Within r²SCAN+rVV10, Cs₂Hg₃Se₄ (cesium mercury selenide) in Ibam, #72 is found to have an electron effective mass mn* (density of states) of 0.24 mₑ, a Nc at room temperature of 2.9e+18 cm^-3, a spacing of the two lowest CBs of 0.64 eV, a mh* of 2.7 mₑ, a mh* (DOS) of 4.7 mₑ and an effective density of states in the valence band at room temperature of 2.5e+20 cm^-3.